Calculated properties

At the r2SCAN meta-GGA level, tetragonal Zr-Ru-Pt-Bi compound Zr2RuPtBi2 (space group #122) shows a specific isochoric heat capacity cv at T = 298 K of 0.160 J g⁻¹ K⁻¹.

At the r2SCAN+rVV10 level, NH4CN7 (space group P21) shows a specific isochoric heat capacity cv at T = 298 K of 1.11 J g⁻¹ K⁻¹.